Simulation summary

Ge7Sb (R3m) / MACE-MPA-0 (machine-learned potential) / conventional cell volume (hexagonal axes) 506.3 Å³ / number of atoms in the cell 24 / volume per atom 21.09 Å³
Pd2GeSi (Pmc2_1) / PBEsol / conventional cell volume 121.8 Å³ / number of formula units Z 2
ilmenite LiNbO3 / LAK / conventional cell volume (hexagonal axes, 30 atoms) 345.8 Å³
ScGa3O6 (P-6m2) / HSE06 / conventional cell volume (Z = 1) 109.1 Å³